First-principles data

With r2SCAN+rVV10, we obtain for LaBi2ScO6 (P21) a cell volume V (20 atoms) of 295.8 Å³ and a volume per atom of 14.79 Å³.

With DFT (r2SCAN), we obtain for Pd7Cu4Zn (P-3m1, no. 164) a cell volume V of 164.3 Å³ and a number of atoms in the cell of 12.

Calculations on Sr2ZrRuO6 (I4/m, no. 87) with DFT (PBE) yield a unit cell volume of 265.8 Å³ and a number of atoms in the cell of 20.

Calculations on V6CoRh5 (Immm) with DFT (r2SCAN) yield a unit cell volume (Z = 2) of 317.8 Å³.

Calculations on Ni6Ge2Si (P-62m, no. 189) with DFT (r2SCAN) yield a unit cell volume of 103.9 Å³ and a number of atoms in the cell of 9.

Calculations on Rb4Cl3F (Pm-3m, no. 221) with DFT (PBE) yield a cell volume (Z = 1) of 279.5 Å³ and a volume per atom of 34.94 Å³.

Calculations on AuInGeS4 (I-4, no. 82) with DFT (PBEsol) yield a conventional cell volume (14 atoms) of 326.3 Å³.

With r2SCAN+rVV10, we obtain for Zr3Pt3Ge2Si (P-62m, no. 189) a unit cell volume of 150.6 Å³ and a number of formula units Z of 1.

With hybrid DFT (HSE06), we obtain for FeB-type zirconium monosilicide a unit-cell volume (Z = 4) of 139.9 Å³.

Calculations on MgGeAs2 (magnesium germanium arsenide) (I-42d, no. 122) with r2SCAN0 yield a unit cell volume (Z = 4) of 386.1 Å³.

Calculations on weberite-type Ag2Te2O7 with DFT (PBEsol) yield a conventional cell volume (Z = 4) of 565.7 Å³ and a volume per atom of 12.86 Å³.

With rev-vdW-DF2, we obtain for Sb3GaSe4Te2 (Cm, no. 8) a unit cell volume of 557.0 Å³ and a number of formula units Z of 2.

Calculations on anatase titanium dioxide (I4_1/amd, no. 141) with SevenNet-l3i5 (machine-learned potential) yield a unit cell volume of 140.8 Å³ and a number of formula units Z of 4.

Calculations on BaIr3B2 (P6/mmm, no. 191) with AM05+U yield a unit cell volume of 83.66 Å³ and a number of atoms in the cell of 6.

Calculations on LaAuGe (P6_3mc, no. 186) with r2SCAN+rVV10 yield a unit cell volume (6 atoms) of 141.2 Å³.

Calculations on NiSn4 (Fmmm, no. 69) with HSE12s yield a volume of the conventional unit cell (20 atoms) of 467.5 Å³.